Formula, Symmetry, Theory, Result
Sr4Cu3In, No. 25, r2SCAN, zz component of the In electric-field-gradient tensor in its principal axis system 6.24 ×10²¹ V/m²; asymmetry parameter of the electric field gradient at In 0.09; In quadrupolar coupling magnitude 116 MHz; position of the highest-frequency peak in the indium NQR spectrum 19.4 MHz
Ba3Sc2MoO9, No. 164, r2SCAN, zz component of the Sc electric-field-gradient tensor in its principal axis system 0.28 ×10²¹ V/m²; asymmetry parameter of the electric field gradient at Sc 0.00; Sc quadrupolar coupling magnitude 1.50 MHz; position of the highest-frequency peak in the scandium NQR spectrum 0.321 MHz; zz component of the Mo electric-field-gradient tensor in its principal axis system 1.04 ×10²¹ V/m²; asymmetry parameter of the electric field gradient at Mo 0.00
RbSm2CuSe4, Cmcm, r²SCAN+rVV10, zz component of the Rb electric-field-gradient tensor in its principal axis system -1.30 ×10²¹ V/m²; asymmetry parameter of the electric field gradient at Rb 0.87; Rb quadrupolar coupling magnitude 4.21 MHz; position of the highest-frequency peak in the rubidium NQR spectrum 2.35 MHz; zz component of the Cu electric-field-gradient tensor in its principal axis system -2.40 ×10²¹ V/m²; asymmetry parameter of the electric field gradient at Cu 0.95
CaPuF6, No. 166, r²SCAN+U, zz component of the Ca electric-field-gradient tensor in its principal axis system -0.24 ×10²¹ V/m²; asymmetry parameter of the electric field gradient at Ca 0.00; Ca quadrupolar coupling magnitude 0.241 MHz; position of the highest-frequency peak in the calcium NQR spectrum 0.052 MHz; zz component of the F electric-field-gradient tensor in its principal axis system 4.90 ×10²¹ V/m²; asymmetry parameter of the electric field gradient at F 0.07
C15H9NO3, No. 4, r²SCAN+rVV10, zz component of the N electric-field-gradient tensor in its principal axis system -2.56 ×10²¹ V/m²; asymmetry parameter of the electric field gradient at N 0.06; N quadrupolar coupling magnitude 1.27 MHz; position of the highest-frequency peak in the nitrogen NQR spectrum 0.967 MHz
Ca2RhCu, Amm2, r2SCAN, zz component of the Rh electric-field-gradient tensor in its principal axis system 2.28 ×10²¹ V/m²; asymmetry parameter of the electric field gradient at Rh 0.22; zz component of the Cu electric-field-gradient tensor in its principal axis system -4.28 ×10²¹ V/m²; asymmetry parameter of the electric field gradient at Cu 0.73; Cu quadrupolar coupling magnitude 22.8 MHz; position of the highest-frequency peak in the copper NQR spectrum 12.3 MHz
GdScO3, R-3c, r2SCAN, zz component of the Gd electric-field-gradient tensor in its principal axis system 31.7 ×10²¹ V/m²; asymmetry parameter of the electric field gradient at Gd 0.00; Gd quadrupolar coupling magnitude 972 MHz; position of the highest-frequency peak in the gadolinium NQR spectrum 486 MHz; zz component of the Sc electric-field-gradient tensor in its principal axis system 1.93 ×10²¹ V/m²; asymmetry parameter of the electric field gradient at Sc 0.00
TiCu7Al5, No. 44, r2SCAN, zz component of the Ti electric-field-gradient tensor in its principal axis system 1.05 ×10²¹ V/m²; asymmetry parameter of the electric field gradient at Ti 0.04; Ti quadrupolar coupling magnitude 6.30 MHz; position of the highest-frequency peak in the titanium NQR spectrum 1.35 MHz
MgWTe3O12, No. 3, r2SCAN, zz component of the Mg electric-field-gradient tensor in its principal axis system -1.35 ×10²¹ V/m²; asymmetry parameter of the electric field gradient at Mg 0.82; Mg quadrupolar coupling magnitude 6.51 MHz; position of the highest-frequency peak in the magnesium NQR spectrum 1.78 MHz; zz component of the W electric-field-gradient tensor in its principal axis system -18.2 ×10²¹ V/m²; asymmetry parameter of the electric field gradient at W 0.01
LaY2Cu2, No. 127, r2SCAN, zz component of the La electric-field-gradient tensor in its principal axis system 7.57 ×10²¹ V/m²; asymmetry parameter of the electric field gradient at La 0.00; La quadrupolar coupling magnitude 37.7 MHz; position of the highest-frequency peak in the lanthanum NQR spectrum 8.08 MHz; zz component of the Y electric-field-gradient tensor in its principal axis system 7.44 ×10²¹ V/m²; asymmetry parameter of the electric field gradient at Y 0.42
Y2Ti4Co3N3, C2/c, r2SCAN, zz component of the Y electric-field-gradient tensor in its principal axis system 3.18 ×10²¹ V/m²; asymmetry parameter of the electric field gradient at Y 0.46
Cu2V6O15, No. 2, r²SCAN+U, zz component of the Cu electric-field-gradient tensor in its principal axis system -6.23 ×10²¹ V/m²; asymmetry parameter of the electric field gradient at Cu 0.93; Cu quadrupolar coupling magnitude 33.1 MHz; position of the highest-frequency peak in the copper NQR spectrum 18.8 MHz